Calculated properties

When MnCoB2 (P21/m) is calculated with GGA-PBE (remark: other calculations of this phase find no net moment), the magnetic moment per formula unit is 1.88 μB.
When Cu2NCl (P-6m2) is calculated with r²SCAN (remark: another spin order may be lower), the magnetic moment is 1.1 μB per formula unit.